DFT results

## NiYP (P6₃/mmc, no. 194)
r2SCAN results
mean vibrational wavenumber of the Y sublattice: 142 1/cm
mean vibrational wavenumber of the Ni sublattice: 184 1/cm
mean vibrational wavenumber of the P sublattice: 290 1/cm